1. Ba2NiPtO6 [P3m1]: revM06 (remark: doubtful: it includes the strain energy of another functional's geometry) BaNiO3–BaPtO3 mixing energy (P63mc endmembers as reference) 1.304 meV per atom